Computed values

We ran r²SCAN on Y2Pd6P3 [P-62m] and found that its E_above_hull is 27 meV per atom, its cohesive energy (E_coh) is 4.88 eV atom⁻¹, its total density of states (TDOS) at E_F is 0.40 per eV per atom, its γ_band is 10.4 mJ/(mol K²) and its density is 8.05 g cm⁻³.
We ran r²SCAN on YbZn2P2 [P-3m1, no. 164] and found that its E_above_hull is 0.0 meV per atom, its cohesive energy (E_coh) is 3.21 eV atom⁻¹, its total density of states (TDOS) at E_F is 0.15 per eV per atom, its γ_band is 1.80 mJ/(mol K²), its density is 6.59 g cm⁻³ and its formation energy per atom including spin-orbit coupling is -0.858 eV atom⁻¹.
We ran r²SCAN on La2CoIn8 [P4/mmm] and found that its E_above_hull is 14 meV per atom, its cohesive energy (E_coh) is 3.32 eV atom⁻¹, its total density of states (TDOS) at E_F is 0.39 per eV per atom, its γ_band is 10.1 mJ/(mol K²) and its density is 7.62 g cm⁻³.
When Pd5Cu [C2/m, no. 12] is calculated with r²SCAN, the E_above_hull is 11 meV per atom, the cohesive energy (E_coh) is 4.10 eV atom⁻¹, the total density of states (TDOS) at E_F is 1.17 per eV per atom, the γ_band is 16.56 mJ/(mol K²) and the density is 11.4 g cm⁻³.
When K2AuTeO6 [C2/m, no. 12] is calculated with r²SCAN, the E_above_hull is 81 meV per atom, the cohesive energy (E_coh) is 3.49 eV atom⁻¹, the total density of states (TDOS) at E_F is 0.33 per eV per atom, the γ_band is 7.8 mJ/(mol K²), the density is 5.46 g cm⁻³ and the formation energy per atom including spin-orbit coupling is -1.052 eV atom⁻¹.
When Ca2GaBiP [P21/m, no. 11] is calculated with r2SCAN+rVV10, the E_above_hull is 110 meV per atom, the cohesive energy (E_coh) is 3.57 eV atom⁻¹, the total density of states (TDOS) at E_F is 0.39 per eV per atom, the γ_band is 4.60 mJ/(mol K²), the density is 4.72 g cm⁻³ and the formation energy per atom including spin-orbit coupling is -0.849 eV atom⁻¹.
When Tl3Cu2NiF9 [P-3m1] is calculated with r2SCAN+U, the E_above_hull is 33 meV per atom, the total density of states (TDOS) at E_F is 0.11 per eV per atom, the γ_band is 3.9 mJ/(mol K²), the density is 7.85 g cm⁻³ and the formation energy per atom including spin-orbit coupling is -1.935 eV atom⁻¹.
We ran r²SCAN on MgPd3Al2 [P4/mmm, no. 123] and found that its E_above_hull is 3 meV per atom, its cohesive energy (E_coh) is 4.40 eV atom⁻¹, its total density of states (TDOS) at E_F is 0.32 per eV per atom, its γ_band is 4.56 mJ/(mol K²) and its density is 7.44 g cm⁻³.
When MnNi9Sn2 [P4/mmm, no. 123] is calculated with r²SCAN, the E_above_hull is 22 meV per atom, the cohesive energy (E_coh) is 4.44 eV atom⁻¹, the total density of states (TDOS) at E_F is 0.64 per eV per atom, the γ_band is 18.1 mJ/(mol K²), the density is 9.36 g cm⁻³ and the formation energy per atom including spin-orbit coupling is -0.135 eV atom⁻¹.
We ran r2SCAN+rVV10 on Cs2Cu2CrTe4 [C2/m, no. 12] and found that its E_above_hull is 9 meV per atom, its cohesive energy (E_coh) is 3.27 eV atom⁻¹, its total density of states (TDOS) at E_F is 0.30 per eV per atom, its γ_band is 6.30 mJ/(mol K²), its density is 5.94 g cm⁻³ and its formation energy per atom including spin-orbit coupling is -0.644 eV atom⁻¹.
When TbIr4B4 [P42/n, no. 86] is calculated with r²SCAN (remark: 4f levels left out), the E_above_hull is 0.0 meV per atom, the total density of states (TDOS) at E_F is 0.24 per eV per atom, the γ_band is 5.13 mJ/(mol K²), the density is 14.08 g cm⁻³ and the formation energy per atom including spin-orbit coupling is -0.614 eV atom⁻¹.
When ScNiPdIn [F-43m, no. 216] is calculated with r²SCAN, the E_above_hull is 33 meV per atom, the cohesive energy (E_coh) is 4.44 eV atom⁻¹, the total density of states (TDOS) at E_F is 0.53 per eV per atom, the γ_band is 5.04 mJ/(mol K²) and the density is 8.26 g cm⁻³.
We ran r²SCAN on La2Pd4InSn3 [P-4m2, no. 115] and found that its E_above_hull is 0.0 meV per atom, its cohesive energy (E_coh) is 4.50 eV atom⁻¹, its total density of states (TDOS) at E_F is 0.57 per eV per atom, its γ_band is 13.4 mJ/(mol K²), its density is 8.58 g cm⁻³ and its formation energy per atom including spin-orbit coupling is -0.855 eV atom⁻¹.
When Ca2Pd5Pt5 [Pmmm, no. 47] is calculated with r²SCAN, the E_above_hull is 30 meV per atom, the cohesive energy (E_coh) is 4.94 eV atom⁻¹, the total density of states (TDOS) at E_F is 0.65 per eV per atom, the γ_band is 18.2 mJ/(mol K²), the density is 12.22 g cm⁻³ and the formation energy per atom including spin-orbit coupling is -0.508 eV atom⁻¹.
When NbNi4Rh [F-43m, no. 216] is calculated with r²SCAN, the E_above_hull is 0.0 meV per atom, the cohesive energy (E_coh) is 5.34 eV atom⁻¹, the total density of states (TDOS) at E_F is 0.61 per eV per atom, the γ_band is 8.70 mJ/(mol K²) and the density is 9.91 g cm⁻³.
We ran r²SCAN on ZrSb [P213] and found that its E_above_hull is 9 meV per atom, its cohesive energy (E_coh) is 4.92 eV atom⁻¹, its total density of states (TDOS) at E_F is 0.44 per eV per atom, its γ_band is 2.06 mJ/(mol K²), its density is 7.75 g cm⁻³ and its formation energy per atom including spin-orbit coupling is -0.805 eV atom⁻¹.
We ran r²SCAN on Ca3Co2Ga3 [C2/m] and found that its E_above_hull is 131 meV per atom, its cohesive energy (E_coh) is 3.30 eV atom⁻¹, its total density of states (TDOS) at E_F is 0.44 per eV per atom, its γ_band is 8.40 mJ/(mol K²) and its density is 4.37 g cm⁻³.
We ran r²SCAN on Ba16Pt3Ag5 [Cm, no. 8] and found that its E_above_hull is 41 meV per atom, its cohesive energy (E_coh) is 3.03 eV atom⁻¹, its total density of states (TDOS) at E_F is 0.67 per eV per atom, its γ_band is 37.7 mJ/(mol K²), its density is 4.64 g cm⁻³ and its formation energy per atom including spin-orbit coupling is -0.342 eV atom⁻¹.
We ran r²SCAN on Ca3YNi8 [R3m, no. 160] and found that its E_above_hull is 22 meV per atom, its cohesive energy (E_coh) is 4.15 eV atom⁻¹, its total density of states (TDOS) at E_F is 0.94 per eV per atom, its γ_band is 26.6 mJ/(mol K²) and its density is 6.24 g cm⁻³.
We ran r²SCAN on CoNiCuAl [F-43m, no. 216] and found that its E_above_hull is 108 meV per atom, its cohesive energy (E_coh) is 4.45 eV atom⁻¹, its total density of states (TDOS) at E_F is 0.39 per eV per atom, its γ_band is 3.68 mJ/(mol K²) and its density is 7.53 g cm⁻³.
We ran r2SCAN+rVV10 on Sr3SnN [P63/mmc, no. 194] and found that its E_above_hull is 25 meV per atom, its cohesive energy (E_coh) is 3.62 eV atom⁻¹, its total density of states (TDOS) at E_F is 0.59 per eV per atom, its γ_band is 6.95 mJ/(mol K²), its density is 4.50 g cm⁻³ and its formation energy per atom including spin-orbit coupling is -0.806 eV atom⁻¹.
When Hf2Co2Ir2InAl [P-4m2] is calculated with r²SCAN, the E_above_hull is 0.0 meV per atom, the cohesive energy (E_coh) is 6.02 eV atom⁻¹, the total density of states (TDOS) at E_F is 0.29 per eV per atom, the γ_band is 5.36 mJ/(mol K²), the density is 13.36 g cm⁻³ and the formation energy per atom including spin-orbit coupling is -0.714 eV atom⁻¹.
We ran r²SCAN on Rh [P63/mmc, no. 194] and found that its E_above_hull is 22 meV per atom, its cohesive energy (E_coh) is 5.42 eV atom⁻¹, its total density of states (TDOS) at E_F is 1.33 per eV per atom, its γ_band is 3.15 mJ/(mol K²) and its density is 12.44 g cm⁻³. When Rh (Fm-3m) is measured, the cohesive energy is 556 kJ/mol, or 5.76 eV per atom (enthalpy of atomization) and the density is 12.42 g/cm³ (293 K, X-ray). When Rh (fcc, Fm-3m) is measured, the Sommerfeld coefficient is 4.9 mJ/(mol K²).
We ran r²SCAN on La2AgAl3Ge4 [P-4m2, no. 115] and found that its E_above_hull is 116 meV per atom, its cohesive energy (E_coh) is 4.13 eV atom⁻¹, its total density of states (TDOS) at E_F is 0.31 per eV per atom, its γ_band is 7.3 mJ/(mol K²) and its density is 5.93 g cm⁻³.